DFT results

amorphous Ta2O5, interstitial F, mean over sites, Fermi level at the valence band's top, against F2 molecules by r2SCAN meta-GGA (remark: the same calculation in HSE06 failed its lab check; a learned potential made the glass) => formation energy for q = 0 -0.91 eV, formation energy for q = -1 -0.67 eV
LiO<sub>8</sub>(01-12) surface (R-3m), outermost layer 2 O, subsurface 2 O and Li by r²SCAN+rVV10 => surface formation energy 0.4 J/m^2